First-principles data

GeSn [Fm-3m] by r2SCAN -> unit cell volume (8 atoms) 188.8 Å³
corundum-type Ti2O3 [R-3c] by PBE -> unit cell volume (hexagonal axes) 316.1 Å³, number of atoms in the cell 30